{"compound": "BaCu₂SnS₄", "space_group": "P3₁21", "method": "HSE06 hybrid DFT", "cell volume [Å³]": 562.3, "number of formula units Z": 3, "volume per atom [Å³]": 23.43}
{"compound": "Mn₂VGa", "space_group": "Fm3̄m", "method": "r2SCAN meta-GGA", "conventional cell volume [Å³]": 221.6, "number of formula units Z": 4, "volume per atom [Å³]": 13.85}